First-principles data

We ran WC on Cs2NaAsCl6 (space group Fm-3m) and found that its volume of the conventional unit cell is 1122 Å³ and its number of formula units Z is 4. We ran PBEsol on VN (space group Fm-3m, cubic) and found that its volume of the conventional unit cell (Z = 4) is 67.58 Å³. When C2H3CuClN (space group P21/m, monoclinic) is calculated with r2SCAN+D3(BJ), the volume of the conventional unit cell (16 atoms) is 196.4 Å³. When YAgS2 (space group P3m1) is calculated with r2SCAN+D3(BJ)-ATM, the volume of the conventional unit cell is 92.20 Å³ and the number of formula units Z is 1. When Cd2Mg2S3Se (space group P3m1, trigonal) is calculated with PET-OMat-S (machine-learned potential), the volume of the conventional unit cell is 203.9 Å³ and the number of formula units Z is 1. We ran PBEsol on TaYO4 (space group Cmc21, orthorhombic) and found that its volume of the conventional unit cell (Z = 4) is 312.6 Å³. We ran PET-OMAD-S (machine-learned potential) on Al9Ta2Ti (space group C2/m, monoclinic) and found that its volume of the conventional unit cell is 373.7 Å³ and its number of formula units Z is 2. When In6NP5 (space group Pmm2, orthorhombic) is calculated with r2SCAN+D3(BJ)-ATM, the volume of the conventional unit cell (Z = 1) is 282.4 Å³. When WMo2Zr3N6 (space group P3m1, trigonal) is calculated with PBEsol, the volume of the conventional unit cell is 130.5 Å³ and the number of formula units Z is 1. We ran PET-OMat-S (machine-learned potential) on CdZnSeTe (space group R3m) and found that its volume of the conventional unit cell (hexagonal axes) is 356.4 Å³, its number of formula units Z is 3 and its volume per atom is 29.70 Å³. When Pt2GeS6 (space group P-31m, trigonal) is calculated with HSE06+D3, the volume of the conventional unit cell is 162.9 Å³ and the number of formula units Z is 1. We ran r²SCAN on monoclinic YLiO2 and found that its volume of the conventional unit cell is 207.4 Å³, its number of atoms in the cell is 16 and its volume per atom is 12.96 Å³. When Mo3Ag (space group P4/mmm, tetragonal) is calculated with r²SCAN, the volume of the conventional unit cell (4 atoms) is 64.43 Å³. When Pt4Au (space group R-3m) is calculated with EAM (force field), the volume of the conventional unit cell (hexagonal axes) is 232.6 Å³ and the number of formula units Z is 3. We ran r²SCAN on GdPt3P (space group P4/nmm) and found that its volume of the conventional unit cell (10 atoms) is 176.6 Å³. When ordered AlTe0.25Se0.25S0.5 (space group P3m1, trigonal) is calculated with SevenNet-l3i5+D3(BJ) (machine-learned potential), the volume of the conventional unit cell (8 atoms) is 198.3 Å³.